{"formula": "InAuCa", "sg": "F-43m, no. 216", "xc": "PBE", "magnetic moment [Bohr magnetons per atom]": 0.00}
{"formula": "Cs3Pt2Sc3S10", "sg": "Cm", "xc": "r2SCAN+rVV10", "magnetic moment [Bohr magnetons per atom]": 0.00}
{"formula": "Au3LaSi", "sg": "I4mm, no. 107", "xc": "r²SCAN", "magnetic moment [Bohr magnetons per atom]": 0.00}
{"formula": "cubic perovskite NiAgF3", "xc": "HSE06+D3", "magnetic moment [Bohr magnetons per atom]": 0.00}
{"formula": "Ba2AgH4", "sg": "I4/mmm", "xc": "r²SCAN", "magnetic moment [Bohr magnetons per atom]": 0.00}
{"formula": "Sr2UN3Cl", "sg": "P-6m2", "xc": "r²SCAN", "magnetic moment [Bohr magnetons per atom]": 0.00}
{"formula": "SrBr2·H2O", "sg": "Pnma, no. 62", "xc": "r2SCAN+rVV10", "magnetic moment [Bohr magnetons per atom]": 0.00}
{"formula": "BiGa2OF7", "sg": "Imm2", "xc": "HSE06", "magnetic moment [Bohr magnetons per atom]": 0.00}
{"formula": "InNa3P2", "sg": "P2_1/c, no. 14", "xc": "r²SCAN", "magnetic moment [Bohr magnetons per atom]": 0.00}
{"formula": "calcium bromide iodide (CaIBr)", "sg": "R-3, no. 148", "xc": "PBE", "magnetic moment [Bohr magnetons per atom]": 0.00}
{"formula": "La3Au", "sg": "P4/mmm", "xc": "r²SCAN", "magnetic moment [Bohr magnetons per atom]": 0.29}
{"formula": "YAl2Si2", "sg": "P-3m1", "xc": "r²SCAN", "magnetic moment [Bohr magnetons per atom]": 0.00}
{"formula": "AlMnMgO4", "sg": "Imma, no. 74", "xc": "r2SCAN+U", "magnetic moment [Bohr magnetons per atom]": 0.00}
{"formula": "MnMg2SbN", "sg": "P4/mmm, no. 123", "xc": "r²SCAN", "magnetic moment [Bohr magnetons per atom]": 0.00}
{"formula": "Ca2AsH", "sg": "P4/nmm, no. 129", "xc": "HSE06", "magnetic moment [Bohr magnetons per atom]": 0.00}
{"formula": "potassium hexafluoroplumbate (K2PbF6)", "sg": "P-31c, no. 163", "xc": "PBEsol", "magnetic moment [Bohr magnetons per atom]": 0.00}